First-principles data

According to r2SCAN+rVV10 shifted to the HSE06 gap, monoclinic KZrSe$_2$F [#11] has a calculated E$_{onset}$ − E$_g$ of 0.25 eV, a direct-transition absorption onset at α = 10 × 10⁴ cm⁻¹ of 2.27 eV, a direct optical absorption coefficient α at λ = 589 nm of 0.082 per μm and a η$_{max}$ of an ideal 0.5 μm thick solar cell (direct transitions only) of 16.9 %. At the r2SCAN+rVV10 shifted to the HSE06 gap level, orthorhombic Tl$_2$HgCl$_2$ [#63] shows a calculated E$_{onset}$ − E$_g$ of 0.33 eV, a direct-transition absorption onset at α = 10 × 10⁴ cm⁻¹ of 2.79 eV, a direct optical absorption coefficient α at λ = 589 nm of 7.5 per μm and a η$_{max}$ of an ideal 0.5 μm thick solar cell (direct transitions only) of 22.5 %. At the r2SCAN+rVV10 shifted to the HSE06 gap level, Rb2LiNp2Se6 [C2/m] shows a calculated E$_{onset}$ − E$_g$ of 0.00 eV. At the r2SCAN+rVV10 shifted to the HSE06 gap level, orthorhombic RbHgPuS$_3$ [#63] shows a calculated E$_{onset}$ − E$_g$ of 0.15 eV, a direct-transition absorption onset at α = 10 × 10⁴ cm⁻¹ of 2.49 eV, a direct optical absorption coefficient α at λ = 589 nm of 1.0 per μm and a η$_{max}$ of an ideal 0.5 μm thick solar cell (direct transitions only) of 19.9 %. At the r2SCAN shifted to the HSE06 gap level, orthorhombic AgHf$_2$TeO$_8$ [#65] shows a calculated E$_{onset}$ − E$_g$ of 0.13 eV, a direct-transition absorption onset at α = 10 × 10⁴ cm⁻¹ of 2.26 eV, a direct optical absorption coefficient α at λ = 589 nm of 0.00 per μm and a η$_{max}$ of an ideal 0.5 μm thick solar cell (direct transitions only) of 16.0 %. According to r2SCAN+rVV10 shifted to the HSE06 gap, monoclinic Ba$_2$SiPo$_2$S$_2$ [#11] has a calculated E$_{onset}$ − E$_g$ of 0.80 eV, a direct-transition absorption onset at α = 10 × 10⁴ cm⁻¹ of 2.63 eV, a direct optical absorption coefficient α at λ = 589 nm of 0.33 per μm and a η$_{max}$ of an ideal 0.5 μm thick solar cell (direct transitions only) of 13.2 %. According to r2SCAN shifted to the HSE06 gap, CuHgPu2O8 [Pm] has a calculated E$_{onset}$ − E$_g$ of 0.00 eV, a direct-transition absorption onset at α = 10 × 10⁴ cm⁻¹ of 2.61 eV, a direct optical absorption coefficient α at λ = 589 nm of 0.00 per μm and a η$_{max}$ of an ideal 0.5 μm thick solar cell (direct transitions only) of 14.2 %. At the r2SCAN+rVV10 shifted to the HSE06 gap level, monoclinic Rb$_6$Au$_2$H$_3$Br [#12] shows a calculated E$_{onset}$ − E$_g$ of 0.49 eV, a direct-transition absorption onset at α = 10 × 10⁴ cm⁻¹ of 2.23 eV, a direct optical absorption coefficient α at λ = 589 nm of 0.23 per μm and a η$_{max}$ of an ideal 0.5 μm thick solar cell (direct transitions only) of 15.9 %. At the r2SCAN shifted to the HSE06 gap level, tetragonal Ca$_8$P$_5$Br [#82] shows a calculated E$_{onset}$ − E$_g$ of 0.15 eV, a direct-transition absorption onset at α = 10 × 10⁴ cm⁻¹ of 2.81 eV, a direct optical absorption coefficient α at λ = 589 nm of 0.00 per μm and a η$_{max}$ of an ideal 0.5 μm thick solar cell (direct transitions only) of 10.8 %. According to r2SCAN shifted to the HSE06 gap, Ba2UO2N2 [I4/mmm] has a calculated E$_{onset}$ − E$_g$ of 0.27 eV, a direct-transition absorption onset at α = 10 × 10⁴ cm⁻¹ of 2.25 eV, a direct optical absorption coefficient α at λ = 589 nm of 0.00 per μm and a η$_{max}$ of an ideal 0.5 μm thick solar cell (direct transitions only) of 16.3 %. According to r2SCAN shifted to the HSE06 gap, orthorhombic CuTcO$_4$ [#63] has a calculated E$_{onset}$ − E$_g$ of 0.12 eV, a direct-transition absorption onset at α = 10 × 10⁴ cm⁻¹ of 1.49 eV, a direct optical absorption coefficient α at λ = 589 nm of 52 per μm and a η$_{max}$ of an ideal 0.5 μm thick solar cell (direct transitions only) of 28.6 %. At the r2SCAN shifted to the HSE06 gap level, rhombohedral YAgSeS [#166] shows a calculated E$_{onset}$ − E$_g$ of 0.11 eV, a direct-transition absorption onset at α = 10 × 10⁴ cm⁻¹ of 2.91 eV, a direct optical absorption coefficient α at λ = 589 nm of 0.00 per μm and a η$_{max}$ of an ideal 0.5 μm thick solar cell (direct transitions only) of 11.1 %.